First-principles data

Within r2SCAN, Ag₂AsMgS₄ (space group No. 82) is found to have a NN As–S separation of 2.34 Å, a NN Mg–S separation of 2.45 Å and a NN Ag–S separation of 2.54 Å.

O₂RbSb (space group No. 15) was studied in r2SCAN, where its elastic stiffness constant C46 equals -6.1 GPa.

Within PBEsol, Al-site Pb (13-fold site) in Al₃FeMn₂ (space group No. 123) (1 out of 12) is found to have a density of electronic states g(E) within roughly 0.4 eV on either side of the Fermi level of 0.859 states/eV per atom, a spin polarization P close to the Fermi level of -39.39 %, a net μ_spin per cell of 16.32 μ_B and a largest local magnetic moment (spin contribution) of 2.024 μ_B.

Ca₂O₅S (space group No. 12) was studied in r2SCAN, where its density equals 2.93 g cm⁻³.